Ge-I, Bi-C pair (Bi_{Ge}–C_{Ge}) / HSE06 hybrid DFT (remark: shallow levels aren't counted) / highest stable charge state q_max 1 e / lowest stable q -1 e
zinc-blende GaAs [F-43m], O-Si pair (O_{As}–Si_{As}) / HSE06 hybrid DFT (remark: shallow levels aren't counted) / highest stable charge state q_max 0 e
hexagonal BN, N vacancy (V_{N}) / HSE06 hybrid DFT (remark: shallow levels aren't counted) / highest stable charge state q_max 1 e / lowest stable q -1 e
sinoite (Si2N2O), Al-O pair (Al_{Si}–O_{N}) / HSE06 hybrid DFT (remark: shallow levels aren't counted) / highest stable charge state q_max 1 e